Simulation summary

| formula | symmetry | theory | theoretical E_onset − E_g [eV] | direct absorption onset at α = 10 μm⁻¹ [eV] | coefficient of direct absorption for 589 nm light [per μm] | ideal solar cell efficiency for a 0.5 μm thick absorber with direct absorption only [%] |
|---|---|---|---|---|---|---|
| VNiCs2Se4 | C2/c, No. 15 | r2SCAN+rVV10 shifted to the HSE06 gap | 0.23 | 2.79 | 1.3 | 18.6 |